monoclinic Sc$_8$MgC$_4$ (space group #12) | r2SCAN | Sc 3d projected DOS at the Fermi level (states/eV per Sc atom): 0.78 | C 2p projected DOS at the Fermi level (states/eV per C atom): 0.054
arsenopyrite-type OsAsS | r²SCAN+rVV10 | modulus of rigidity: 121 GPa | Young's modulus: 295 GPa
tetragonal LaPt$_2$GaSi (space group #129) | r2SCAN | real permittivity ε′ at 633 nm: -3.2 | imaginary dielectric function ε$_2$(633 nm): 12
tetragonal Tm$_2$PdPtP$_2$ (space group #115) | HSE06 | largest local magnetic moment (spin contribution): 2.005 μB
trigonal Ba$_3$Y$_2$OsO$_9$ (space group #164) | r2SCAN | magnetic transition temperature (MFA): 194 K | θ$_{CW}$: 194 K | bandwidth of spin-wave excitations: 78 meV
rhombohedral LiAuH$_2$ (space group #166), -1% uniaxial deformation along [11-20] | r2SCAN | average volume per atom: 11 Å³ per atom
AgCl6Ir (space group C2) | r²SCAN+rVV10 | energy above the hull (EAH): 0.0 meV per atom | E$_{coh}$ per atom: 2.98 eV atom⁻¹ | density: 4.52 g/cc | formation energy E$_f$ calculated with spin–orbit coupling (SOC): -0.658 eV atom⁻¹
non-crystalline Si$_{55}$C$_{45}$ (at.%, density 2.476 g/cm³) | r²SCAN+rVV10 (remark: a learned potential made the glass) | Young's modulus: 197.810 GPa | average bond distance: 1.980 angstrom | ΔE$_{form}$: 0.280 eV atom⁻¹ | hydrostatic stress (compression positive): -10.421 GPa
Ca2MgZn (space group P4/mmm) | r2SCAN | spectral extent of optical hyperbolicity: 0.00 eV | average interband ε₂ between 800 and 2500 nm: 17
cubic VMnCo$_2$ (space group #225) | r2SCAN | real permittivity ε′ at 633 nm: 14 | imaginary dielectric function ε$_2$(633 nm): 39
monoclinic Sr2CdWO6(10-1) | r2SCAN | surface formation energy: 1.1 J/m2
orthorhombic Fe$_2$GeO$_5$ (space group #63) | r²SCAN+rVV10 | magnetization M: 1.2 Bohr magnetons per atom
AgRuO3 (space group R-3) | r2SCAN | mean Bader charge on silver atoms: 0.80 e | mean Bader charge on ruthenium atoms: 2.06 e | mean Bader charge on oxygen atoms: -0.95 e
ZnCr3O(PO4)3 (space group P21/m) | r²SCAN+U | onset of opposite-spin states below the top of the valence band: 0.32 eV | onset of opposite-spin states above the bottom of the conduction band: 0.00 eV
KTlHgSe2 (space group Pccm) | r²SCAN+rVV10 | energy above the hull (EAH): 128 meV per atom | E$_{coh}$ per atom: 2.45 eV atom⁻¹ | density: 4.82 g/cc | formation energy E$_f$ calculated with spin–orbit coupling (SOC): -0.545 eV atom⁻¹
tetragonal Ni$_6$GeTe$_2$ (space group #107) | r2SCAN | number of 3d electrons per nickel atom in filled states: 8.9 | band center ε_3d − E$_F$ of occupied Ni states: -2.02 eV | number of 4s electrons per germanium atom in filled states: 1.5 | band center ε_4s − E$_F$ of occupied Ge states: -10.15 eV | number of 4p electrons per germanium atom in filled states: 3.2 | band center ε_4p − E$_F$ of occupied Ge states: -4.89 eV
C5H6AgN3O3 (space group P1) | r²SCAN+rVV10 | in-plane m$_e$*: 3.6 m_e | m*$_{DOS}$ (electrons): 3.1 m_e | effective conduction band density of states (300 K): 1.4e+20 cm⁻³ | energy difference between the first and second conduction bands: 0.09 eV | effective mass of holes: 7.5 m_e | m$_h$* (∥ layers): 24 m_e
orthorhombic CsIrTaO$_6$ (space group #74) | r2SCAN | energy above the hull (EAH): 12 meV per atom | E$_{coh}$ per atom: 5.57 eV atom⁻¹ | density: 7.23 g/cc | formation energy E$_f$ calculated with spin–orbit coupling (SOC): -1.936 eV atom⁻¹
MgSnO2 (space group Pmmn) | r2SCAN | ΔH$_f$: -1.9 eV atom⁻¹
orthorhombic GaRhS$_3$ (space group #62) | r2SCAN | bulk modulus: 46 GPa
trigonal Ba$_3$ZnRuIrO$_9$ (space group #164) | r2SCAN | calculated smallest direct band-gap energy E$_g$,dir: 0.15 eV
tetragonal NbSiSb (space group #129), hole carriers | r²SCAN + SOC (remark: The undoped crystal's own electrons and holes change the coefficient by 10 μV/K or more up to 10²¹ per cm³ at 300 K, up to 10²¹ at 600 K and up to 10²¹ at 900 K, and the second set's often at heavier doping and lower temperature too. Those values, of which some even have their sign reversed, hang on the overlap, and on giving electrons and holes the same relaxation time. HSE06 gives these bands no gap) | Seebeck coefficient α for a doping density of 1e+18/cm³ at room temperature: -7 μV K⁻¹ | Seebeck coefficient α for a doping density of 1e+19/cm³ at room temperature: -7 μV K⁻¹ | Seebeck coefficient α for a doping density of 1e+20/cm³ at room temperature: -7 μV K⁻¹ | Seebeck coefficient α for a doping density of 1e+21/cm³ at room temperature: 3 μV K⁻¹
triclinic AuScTe$_3$ (space group #1) | r²SCAN+rVV10 | ΔH$_f$: -0.7 eV atom⁻¹
MgAlON (space group Pca21), Al and Mg on each other's sites, charge: 0 | r2SCAN | antisite pair formation energy (nearby sites): 1.40 eV
rhombohedral Y$_3$IrO$_6$ (space group #148), vacant Ir site, 3a (0, 0, 0), allowed μ$_i$ giving the lowest defect ΔH$_f$ | r²SCAN with HSE06 band edges (remark: further charges may be stable) | E$_f$(q = -2, E$_F$ = E$_{VBM}$): 1.93 eV | E$_f$(q = -3, E$_F$ = E$_{VBM}$): 3.44 eV
trigonal CsAl(SeO$_4$)$_2$ (space group #147) | r2SCAN | electron effective mass m*: 0.66 m_e
rhombohedral Ca$_2$Pt$_3$O$_8$ (space group #166) | HSE06 | calculated smallest direct band-gap energy E$_g$,dir: 3.07 eV
tetragonal LiGdUF$_8$ (space group #82) | r²SCAN+U | local magnetic moment on Gd: 6.85 μB | local magnetic moment on U: -1.69 μB
orthorhombic CaSn$_2$Sb$_2$ (space group #63) | r²SCAN+rVV10 | ħω_p (intraband, unscreened): 3.71 eV | lowest bare plasma energy over all polarisations: 1.75 eV | ħω of the lowest plasmon: 13.83 eV | −Re(ε)/Im(ε) at a wavelength of 633 nm: 0.56 | solar absorptance of an opaque sample: 30 % | daylight transmittance of a 10 nm film: 15 %
rhombohedral CdSiS$_3$ (space group #148) | r²SCAN+D3(BJ) (remark: without LO-TO splitting) | maximum zone-center phonon frequency (no LO-TO splitting): 456 cm⁻¹
orthorhombic Ba$_2$AlGe (space group #38) | r2SCAN | N(E$_F$): 0.33 per eV per atom
NiIr3 (space group I4/mmm) | r2SCAN | calculated VBM–CBM gap: 0.0 eV